| Formula | Space group | Method | Remark | Result |
|---|---|---|---|---|
| SnNi5Te2 | I4/mmm | r2SCAN+rVV10 | - | unit cell volume 269.0 Å³; number of atoms in the cell 16 |
| SnSiO4 | I41md | PBE | - | unit cell volume 248.4 Å³; number of formula units Z 4; volume per atom 10.35 Å³ |
| AlRu2Nb | Fm-3m | rSCAN | - | unit cell volume (16 atoms) 232.8 Å³ |
| GaFeY | P4/nmm | rMS-RPBEl | - | unit cell volume 114.5 Å³; number of formula units Z 2 |
| Sc6MnNi | Amm2 | r2SCAN | - | unit cell volume 3365 Å³; number of formula units Z 20 |
| RuFeLiI6 | P312 | r2SCAN+U+rVV10 | - | unit cell volume (9 atoms) 280.9 Å³ |
| NbZrSi2As2 | P4mm | r2SCAN+SOC | - | unit cell volume (6 atoms) 102.8 Å³ |
| Zn4Mn | Im-3m | r2SCAN | not the ground state | unit cell volume (Z = 2) 188.5 Å³ |
| HfCdN2 | R-3m | SCAN+rVV10 | - | unit cell volume (hexagonal axes, 12 atoms) 149.8 Å³; volume per atom 12.48 Å³ |
| CuRuWTi | P4mm | PET-OMat-S (machine-learned potential) | - | unit cell volume 58.34 Å³; number of atoms in the cell 4 |
| Pt2ScLa | Amm2 | r2SCAN | - | unit cell volume (Z = 2) 176.0 Å³ |
| CeNiSi | P63/mmc | PBEsol | - | unit cell volume (Z = 2) 108.2 Å³ |
| Ag2Pt4Mg2B | I4/mmm | r2SCAN | - | unit cell volume 274.6 Å³; number of formula units Z 2; volume per atom 15.25 Å³ |
| Sn2Mo | P6222 | r2SCAN | - | unit cell volume (Z = 6) 374.8 Å³; volume per atom 20.82 Å³ |
| rock-salt HfC | Fm-3m | LDA | - | unit cell volume 96.01 Å³; number of formula units Z 4 |
| Zn4MgS3Te2 | R3m | PET-OMAD-S (machine-learned potential) | - | unit cell volume (hexagonal axes, 30 atoms) 698.9 Å³ |